Computed values

InSbS₄ (P2/m, No. 10)
functional: r2SCAN+rVV10
mean Bader charge (In): 1.43 e
mean Bader charge (Sb): 1.70 e
mean Bader charge (S): -0.78 e

ZnCu₂SiTe₃S (Cm, No. 8), Sb-for-Si substitution
functional: the study of a defect (r2SCAN, along one configuration coordinate)
width of the defect's emission band at half its height, at 300 K: 0.27 eV
defect's Huang-Rhys factor: 12.4

In₄Ni₃K (R3̄m, No. 166)
functional: r2SCAN+rVV10
shear modulus: 25 GPa
Young's modulus: 63 GPa

PtPdNiCo (I4̄m2, No. 119)
functional: r2SCAN with spin–orbit coupling
spin magnetisation: 0.85 T

CuMoTiHf (Imm2, No. 44)
functional: r²SCAN
volume: 16.2 Å³ per atom

Be₂Co₂Fe₄NbSc₃ (Cm, No. 8), double counting: fixed, bands: pbesol, kelvin: 600
functional: PBEsol+DMFT at 600 K with a fixed double counting
magnetic ions' share of the states at the poorer edge of the gap by DMFT, taken as 0 if there is no gap or a wide band sets it: 0.00 %

NiV₃P₄O₁₆ (Pm, No. 6)
functional: r2SCAN+U
bulk modulus: 68 GPa

BiAg₄Ca₄Sb₃ (Pm, No. 6)
functional: HSE06
electron effective mass: 0.46 electron masses

cubic SnBaO₃ (Pm3̄m, No. 221)
functional: r2SCAN0
magnetic moment: 0.00 μB per atom

Ru₉MoNb₂ (P3̄m1, No. 164)
functional: SevenNet-0 (machine-learned potential)
transverse speed of sound in a polycrystal: 1.780 km/s
elastic Debye temperature: 245.6 K

BiSb3SiTe3 (C2/m)
functional: r2SCAN+rVV10
remark: without spin-orbit coupling
theoretical band gap: 0.00 eV

Ga₂MnO₄ (I4̄, No. 82), 300 K
functional: r2SCAN+U
frequency below which heat is carried (50%): 64 cm-1
frequency below which heat is carried (90%): 140 cm-1

double perovskite Ti₂MnCaO₆ (P4₂mc, No. 105)
functional: r2SCAN+U
magnetic moment: 0.00 μB per atom

PtRu₂ (I4/mmm, No. 139)
functional: r²SCAN
density: 15.58 g/cm³
energy above competing phases: 9 meV/atom
cohesive energy: 6.11 eV/atom
states at Fermi level: 0.81 per eV per atom

wurtzite ZnO, native O interstitial
functional: HSE06
remark: further charges may be stable
zero phonon line (electron capture at charge +1): 1.93 eV
relaxation energy (electron capture at charge +1): 1.20 eV
mean phonon energy (electron capture at charge +1): 101 meV
lower bound on the Huang Rhys factor (electron capture at charge +1): 11.9
classical barrier to nonradiative capture (electron capture at charge +1): 0.11 eV

SiSn (P6₃mc, No. 186)
functional: GGA-PBEsol
lowest optical phonon at the zone centre (negative if imaginary): 28.47 cm⁻¹